{"formula": "molybdenum nitride (MoN)", "sg": "Pm-3m", "xc": "r2SCAN", "total magnetic moment [μB per formula unit]": 0.00}
{"formula": "Pt-Sn-Bi compound Pt2SnBi3", "sg": "P2_1", "xc": "r²SCAN+rVV10", "total magnetic moment per formula unit [μB]": 0.00}
{"formula": "1T-Nb2CS2", "xc": "vdW-DF-cx", "total spin moment per formula unit [μB]": 0.00}
{"formula": "Fe-Co-Pd compound Fe2CoPd2", "sg": "I4/mmm", "xc": "r2SCAN", "total magnetic moment per formula unit [μB]": 8.8}
{"formula": "C4H6S4", "sg": "P-1", "xc": "r²SCAN+rVV10", "total magnetic moment per formula unit [μB]": 0.00}
{"formula": "vanadium oxide (V2O5)", "sg": "P4/nmm", "xc": "r2SCAN", "total spin moment [μB per formula unit]": 0.00}
{"formula": "lithium magnesium indium telluride (LiMg2InTe4)", "sg": "Pmn2_1", "xc": "r²SCAN+rVV10", "net moment per formula unit [μB]": 0.00}
{"formula": "Zr3Ru4Bi", "sg": "Im-3m", "xc": "r²SCAN+rVV10", "remark": "the magnetic order is undecided", "total spin moment [μB per formula unit]": 0.00}
{"formula": "tantalum gallium silicide (Ta5Ga2Si)", "sg": "I4/mcm", "xc": "r2SCAN", "total spin moment [μB per formula unit]": 0.00}
{"formula": "Fe2SeTe", "sg": "C222", "xc": "PBEsol", "total magnetic moment [μB per formula unit]": 0.00}
{"formula": "Fe3CoB4", "sg": "Pm", "xc": "RPBE", "remark": "other calculations of this phase find no net moment", "total spin moment [μB per formula unit]": 3.60}
{"formula": "Zr8Cr8FeAg7S32", "sg": "Fmm2", "xc": "r2SCAN", "remark": "the magnetic order is undecided", "total spin moment per formula unit [μB]": 0.00}
{"formula": "SrSnF6", "sg": "R-3", "xc": "r2SCAN", "net moment per formula unit [μB]": 0.00}
{"formula": "ScMnAu2", "sg": "P4/mmm", "xc": "MS1", "remark": "not the ground state", "magnetic moment [μB/formula unit]": 4.20}
{"formula": "Ba2Ge2BN", "sg": "P21/m", "xc": "r²SCAN+rVV10", "total magnetic moment per formula unit [μB]": 0.00}
{"formula": "Ca-Ni compound CaNi5", "sg": "P6/mmm", "xc": "PBE", "total magnetic moment per formula unit [μB]": 2.23}
{"formula": "tantalum iron germanide (TaFe4Ge2)", "sg": "R3m", "xc": "PBE", "magnetic moment [μB per formula unit]": 3.00}
{"formula": "inverse Heusler CoMn2Si", "xc": "LDA", "magnetic moment [μB/formula unit]": 2.96}
{"formula": "lithium lead oxide (Li2PbO2)", "sg": "C2/c", "xc": "r2SCAN", "magnetic moment per formula unit [μB]": 0.00}
{"formula": "MnIr2Co", "sg": "P4/mmm", "xc": "PBEsol", "total magnetic moment [μB per formula unit]": 1.91}
{"formula": "Mn-W compound Mn2W5", "sg": "C2/m", "xc": "r2SCAN", "remark": "another spin order may be lower", "magnetic moment [μB/formula unit]": 3.69}
{"formula": "DySBr", "sg": "Pmmn", "xc": "HSE06+D3(BJ)", "remark": "other calculations of this phase find no net moment", "total spin moment [μB per formula unit]": 5.00}
{"formula": "AcGaGe", "sg": "Imma", "xc": "r2SCAN", "net moment [μB/formula unit]": 0.00}
{"formula": "Cs2MnPdCl6", "sg": "I4/mmm", "xc": "PBE+U", "total magnetic moment per formula unit [μB]": 0.00}